Simulation summary

crystal & symmetry & system & functional & adsorption energy of H2O on a metal or metalloid ion [eV] & adsorption energy of NH3 on a metal or metalloid ion [eV] & adsorption energy of H2O on a metal or metalloid ion less that of NH3 [eV] \\
\hline
(001) triclinic MnHgO3 surface & P-1 & on: cation & r2SCAN+U & -0.73 & -1.09 & 0.35 \\